Calculated properties

crystal, space group, functional, plasma frequency [eV], rms Fermi velocity [×10⁵ m/s], resistivity times mean free path [×10⁻¹⁶ Ω m²], lowest plasma frequency [eV], highest plasma frequency [eV], resistivity times mean free path along best axis [×10⁻¹⁶ Ω m²]
Mn5Pd6Ga, Immm, r²SCAN, 2.47, 3.02, 27.0, 1.82, 2.95, 19.9
SrRhZnGe2, I-4m2, r²SCAN, 4.69, 5.60, 13.2, 4.62, 4.72, 12.2
WMoRuRh, Pmmm, r²SCAN, 7.79, 7.04, 6.06, 7.33, 8.12, 5.67
In2Mo15Se19, R-3c, r²SCAN, 0.89, 1.19, 77.0, 0.35, 1.07, 54.7
Cu8AuAl2, C2/m, r²SCAN, 6.92, 8.98, 9.74, 6.60, 7.25, 9.06
La2ThRe2N6, I4/mmm, r²SCAN, 4.65, 7.01, 16.3, 1.12, 5.64, 11.1
La2PtGe2, C2/m, r²SCAN, 1.89, 3.08, 47.7, 1.19, 2.28, 36.2
BaMgInAl2, Imm2, r²SCAN, 3.83, 6.44, 23.6, 2.62, 4.46, 17.7
Zr3Ti2Bi3, P63/mcm, r²SCAN, 2.15, 2.08, 26.1, 1.76, 2.77, 17.6
TaPd3Au2, Cmmm, r²SCAN, 3.25, 4.44, 23.8, 2.42, 4.01, 18.5
CoPtGe2, P2_1/m, r²SCAN, 3.60, 6.25, 25.0, 2.34, 4.98, 13.4
YSc2Rh3, P4/mmm, r²SCAN, 4.64, 6.44, 15.8, 4.43, 5.04, 13.1
TiMnGaC, P-3m1, r²SCAN, 3.19, 4.37, 22.4, 1.37, 3.79, 16.1
Sc3AgN, Imma, r²SCAN, 2.49, 2.15, 20.3, 2.27, 2.77, 15.0
Ba2Ag2Au15, R-3m, r²SCAN, 3.83, 7.01, 25.2, 3.51, 4.41, 20.9
Ca2YPt7P3, I-4m2, r²SCAN, 2.58, 3.80, 29.8, 1.46, 2.98, 22.6